First-principles data

| Formula | Symmetry | Case | Functional | Remark | Surface energy per unit area [J m⁻²] |
|---|---|---|---|---|---|
| P2Se5 | P21/c | (100) surface | r2SCAN+rVV10 | - | 0.2 |
| Na8GaAl4HSi6BO26F | P1 | (1-11) surface | r2SCAN | may be polar | 1.2 |
| monoclinic ZnFeO(PO<sub>4</sub>) | Cc | (100) surface | r2SCAN+U | - | 0.4 |
| orthorhombic Ca<sub>2</sub>AuRuO<sub>6</sub> | Imma | (100) surface | r2SCAN | may be polar | 1.1 |
| orthorhombic calcium metastannate (CaSnO<sub>3</sub>) | Cmcm | (130) surface, outermost layer CaO, subsurface 2 O | r2SCAN | - | 1.1 |
| BaRuP | P4/nmm | (101) surface, 11.2 Å film | r2SCAN | - | 0.9 |
| pyrochlore lutetium stannate | - | (331) surface | r2SCAN+rVV10 | may be polar | 1.7 |
| tetragonal Fe<sub>3</sub>Co<sub>7</sub> | P4/mmm | (001) surface | r2SCAN | - | 2.7 |
| leiteite zinc metaarsenite | - | (001) surface, outermost layer O, subsurface As<sub>2</sub>O | r2SCAN+rVV10 | - | 0.2 |
| orthorhombic Sc<sub>4</sub>SiS<sub>2</sub> | Cmcm | (001) surface, outermost layer a half layer of ScSi, subsurface Sc | r2SCAN | - | 1.3 |
| cubic PdNiIn<sub>2</sub> | Fm-3m | (110) surface, film thickness 9.0 Å | TM | doubtful: it includes the strain energy of another functional's geometry | 1.2 |
| Dy2Fe12Al5 | R3m | (01-11) surface | r2SCAN | - | 1.9 |